Calculated properties

1. HfVS4 (space group P-6m2): PBE+D3(BJ) (remark: another spin order may be lower) total magnetic moment per formula unit 0.79 μB
2. NaLaMg2Pb2 (space group P4/nmm, no. 129): r²SCAN net magnetisation 0.00 μB per formula unit
3. MgTi3 (space group P63/mmc, no. 194): r²SCAN net magnetic moment 0.00 μB per formula unit
4. MnFeCoSi6 (space group Pmm2, no. 25): r²SCAN magnetic moment per formula unit 0.00 μB
5. TiBiFe2O6 (space group R3): GGA-PBE net moment 0.12 μB/formula unit
6. FeBr3 (space group R-3, no. 148): r²SCAN+U+rVV10 net moment 0.00 μB/formula unit
7. WAs2O7 (space group P21/c): r²SCAN+U magnetic moment 0.00 μB/formula unit
8. RbCuMnF6 (space group P-1, no. 2): r²SCAN magnetic moment per formula unit 0.00 μB